orthorhombic Dy$_2$BaO$_4$ (Pnma), start: HSE06; GW (G₀W₀@HSE06) (remark: 4f levels left out); theoretical band gap 5.82 eV
orthorhombic Cu$_2$LaAsN (Cmcm); DFT (r2SCAN); theoretical band gap 0.00 eV
monoclinic Hf$_2$CuO$_5$ (Pc); DFT (r2SCAN); theoretical band gap 0.80 eV
Ag2SnTeS2 (Imm2); hybrid DFT (HSE06); theoretical band gap 0.94 eV
RbNaThCl6 (P-31c); hybrid DFT (HSE06); theoretical band gap 6.81 eV
K2H2TeS (Cm); rev-vdW-DF2; theoretical band gap 0.67 eV
tetragonal Ga$_2$LiSbTe$_2$ (I$\bar{4}$m2); G0W0 with spin-orbit coupling; theoretical band gap 1.16 eV
Sc6SeS5 (C2/m); hybrid DFT (HSE06); theoretical band gap 0.00 eV